Simulation summary

manganese nickel phosphide (MnNiP) (Pnma) / r2SCAN / net spin moment 0.00 μ_B/atom
Li2BaSi2N4 (P2/m) / HSE06 / net spin moment 0.00 μ_B/atom
ZnB2O4 (C2) / r2SCAN+rVV10 / net spin moment 0.00 μ_B/atom
CaIrIn intermetallic (Pnma) / r2SCAN / net spin moment 0.00 μ_B/atom